First-principles data

| Compound | Symmetry | Theory | Result |
|---|---|---|---|
| SrIrCu | Imma | r2SCAN meta-GGA | PDOS(EF) of strontium 4d orbitals per eV per atom of Sr 0.35; PDOS(EF) of iridium 5d orbitals per eV per atom of Ir 0.79; PDOS(EF) of copper 3d orbitals per eV per atom of Cu 0.12 |
| Ta₂CTe₂ | R3̄m | r2SCAN+rVV10 | PDOS(EF) of tantalum 5d orbitals per eV per atom of Ta 0.34; PDOS(EF) of carbon 2p orbitals per eV per atom of C 0.019; PDOS(EF) of tellurium 5s orbitals per eV per atom of Te 0.005; PDOS(EF) of tellurium 5p orbitals per eV per atom of Te 0.15 |
| Sc₂HfTiP₄ | P2/m | r2SCAN meta-GGA | PDOS(EF) of scandium 3d orbitals per eV per atom of Sc 0.40; PDOS(EF) of hafnium 5d orbitals per eV per atom of Hf 0.60; PDOS(EF) of titanium 3d orbitals per eV per atom of Ti 1.65; PDOS(EF) of phosphorus 3p orbitals per eV per atom of P 0.11 |
| Y₆Mg₂₃Si | Fm3̄m | r2SCAN meta-GGA | PDOS(EF) of yttrium 4d orbitals per eV per atom of Y 1.18; PDOS(EF) of silicon 3p orbitals per eV per atom of Si 0.11 |
| Sc₃CoGa₅ | Amm2 | r2SCAN meta-GGA | PDOS(EF) of scandium 3d orbitals per eV per atom of Sc 0.33; PDOS(EF) of cobalt 3d orbitals per eV per atom of Co 0.38; PDOS(EF) of gallium 4s orbitals per eV per atom of Ga 0.011; PDOS(EF) of gallium 4p orbitals per eV per atom of Ga 0.096 |
| CuSb | Cmcm | r2SCAN meta-GGA | PDOS(EF) of copper 3d orbitals per eV per atom of Cu 0.11; PDOS(EF) of antimony 5s orbitals per eV per atom of Sb 0.043; PDOS(EF) of antimony 5p orbitals per eV per atom of Sb 0.42 |
| Cu₂GeTe₃ | Cc | r2SCAN+rVV10 | PDOS(EF) of copper 3d orbitals per eV per atom of Cu 0.042; PDOS(EF) of germanium 4s orbitals per eV per atom of Ge 0.032; PDOS(EF) of germanium 4p orbitals per eV per atom of Ge 0.012; PDOS(EF) of tellurium 5s orbitals per eV per atom of Te 0.003; PDOS(EF) of tellurium 5p orbitals per eV per atom of Te 0.083 |
| La₆Au₂N | P2₁/c | r2SCAN meta-GGA | PDOS(EF) of lanthanum 5d orbitals per eV per atom of La 0.94; PDOS(EF) of lanthanum 4f orbitals per eV per atom of La 0.095; PDOS(EF) of gold 5d orbitals per eV per atom of Au 0.065; PDOS(EF) of nitrogen 2p orbitals per eV per atom of N 0.093 |
| In₂TeCl | Pmmn | r2SCAN+rVV10 | PDOS(EF) of indium 5s orbitals per eV per atom of In 0.19; PDOS(EF) of indium 5p orbitals per eV per atom of In 0.093; PDOS(EF) of tellurium 5s orbitals per eV per atom of Te 0.022; PDOS(EF) of tellurium 5p orbitals per eV per atom of Te 0.22; PDOS(EF) of chlorine 3p orbitals per eV per atom of Cl 0.092 |
| ScCo2SiC | Cmcm | r2SCAN meta-GGA | PDOS(EF) of scandium 3d orbitals per eV per atom of Sc 0.25; PDOS(EF) of cobalt 3d orbitals per eV per atom of Co 0.44; PDOS(EF) of silicon 3p orbitals per eV per atom of Si 0.11; PDOS(EF) of carbon 2p orbitals per eV per atom of C 0.15 |
| MgPdAgGe | F-43m | r2SCAN meta-GGA | PDOS(EF) of palladium 4d orbitals per eV per atom of Pd 0.19; PDOS(EF) of silver 4d orbitals per eV per atom of Ag 0.048; PDOS(EF) of germanium 4s orbitals per eV per atom of Ge 0.070; PDOS(EF) of germanium 4p orbitals per eV per atom of Ge 0.48 |
| Ti3TaCo4 | R-3m | r2SCAN meta-GGA | PDOS(EF) of titanium 3d orbitals per eV per atom of Ti 0.89; PDOS(EF) of tantalum 5d orbitals per eV per atom of Ta 1.14; PDOS(EF) of cobalt 3d orbitals per eV per atom of Co 0.27 |